DFT results

Task: estimate the GGA-PBE result for Cs2Sc2SnS6 (space group P-31m).
Answer: volume of the conventional unit cell (11 atoms) 312.9 Å³ and volume per atom 28.45 Å³

Q: What does GGA-PBEsol give for MnGe4Se5 (space group I4, tetragonal)?
A: The volume of the conventional unit cell is 418.9 Å³, the number of atoms in the cell is 20 and the volume per atom is 20.94 Å³.

Q: What does GGA-PBEsol give for HfLiGe (space group I4/mmm, tetragonal)?
A: The volume of the conventional unit cell is 202.1 Å³, the number of atoms in the cell is 12 and the volume per atom is 16.84 Å³.

Task: estimate the r²SCAN result for Ge2C3 (space group C2/m).
Answer: volume of the conventional unit cell (Z = 4) 217.4 Å³ and volume per atom 10.87 Å³